First-principles data

crystal; symmetry; system; functional; result
monoclinic Nb10Mo; C2/m, #12; -; r²SCAN; "electric field gradient (EFG) V_zz at molybdenum nuclei 1.54 ×10²¹ V/m²; asymmetry parameter η of the Mo EFG tensor 0.33; magnitude of e²qQ/h at the Mo site 0.819 MHz; highest Mo NQR frequency 0.241 MHz"
tetragonal RhIrP; P42/mmc, #131; (1 0 1) facet; r²SCAN; surface energy per unit area 1.86 J/m2